ordered Mg0.8Zn0.2O [I4/m]
functional: r²SCAN
net magnetic moment: 0.00 μB per atom

AlGe [P63/mmc]
functional: r²SCAN
net magnetic moment: 0.00 μB per atom

In2MnHgF6 [Fm-3m]
functional: r²SCAN
net magnetic moment: 0.30 μB per atom

TiVS2Te2 [P-6m2], on the lattice of TiMoS2Te2
functional: HLE17
net magnetic moment: 0.22 μB per atom

Rb3K3FeBr8 [C2/m]
functional: r²SCAN+U+rVV10
net magnetic moment: 0.27 μB per atom

Y4Mg3Zn [P4/mmm]
functional: r²SCAN
remark: the magnetic order is undecided
net magnetic moment: 0.06 μB per atom

La3RuIn [Pnma]
functional: r²SCAN
net magnetic moment: 0.00 μB per atom

Ru2Ir2Co [Immm]
functional: rMS-RPBEl
net magnetic moment: 0.24 μB per atom

Dy2Pt5Si2 [P4/mmm]
functional: r²SCAN
net magnetic moment: 1.07 μB per atom

DyRh2PtB [P4/mmm]
functional: PBEsol+U
net magnetic moment: 1.00 μB per atom

Nb8AlCo3Mo4 [Pm-3m]
functional: LDA
net magnetic moment: 0.12 μB per atom

Ti3Ni4Al2 [P-3m1]
functional: r²SCAN
net magnetic moment: 0.00 μB per atom

NbPSe [Immm]
functional: r²SCAN+rVV10
net magnetic moment: 0.00 μB per atom

Mo2SiSe2S4 [Pc]
functional: optB86b-vdW
net magnetic moment: 0.00 μB per atom

RhCo2Sn [P4/mmm]
functional: WC
net magnetic moment: 0.76 μB per atom

Tl2PaNp2Se6 [C2/m]
functional: r²SCAN+rVV10
net magnetic moment: 0.00 μB per atom

ZrSnSe4 [Imm2]
functional: r²SCAN+rVV10
net magnetic moment: 0.00 μB per atom

DyMg2In3 [P4/mmm]
functional: r²SCAN
remark: 4f moments left out
net magnetic moment: 0.07 μB per atom

TaVPt6 [Cmmm]
functional: vdW-DF
net magnetic moment: 0.12 μB per atom

BeB2C2 [Pmmn]
functional: rev-vdW-DF2
net magnetic moment: 0.00 μB per atom

NpP [Fm-3m]
functional: r²SCAN
net magnetic moment: 1.91 μB per atom

KNa2UF6 [R3]
functional: r²SCAN+U
net magnetic moment: 0.30 μB per atom

VMoF8 [P21]
functional: r²SCAN+U+rVV10
remark: the magnetic order is undecided
net magnetic moment: 0.30 μB per atom

Pb2FeTaO6 [Pmm2]
functional: r²SCAN+SOC
remark: not the ground state
net magnetic moment: 0.50 μB per atom

RhCu3 [I4/mmm]
functional: r²SCAN
net magnetic moment: 0.00 μB per atom

Ba2TaSbO6 [R3]
functional: HSE06
net magnetic moment: 0.00 μB per atom

NiCo3S4 [C2/m]
functional: r²SCAN+rVV10
net magnetic moment: 0.00 μB per atom

MnPtF6(10-10) [R-3], 7.6 Å film
functional: mTASK
remark: not the ground state
net magnetic moment: 0.53 μB per atom

RbAu4Zn4 [I4/m]
functional: r²SCAN
net magnetic moment: 0.00 μB per atom

GeTe2 [I-42d]
functional: r²SCAN+rVV10
net magnetic moment: 0.00 μB per atom

TaSe [R-3m]
functional: vdW-DF-cx
net magnetic moment: 0.00 μB per atom

Cr3Al9Si [P63/mmc]
functional: r²SCAN
net magnetic moment: 0.08 μB per atom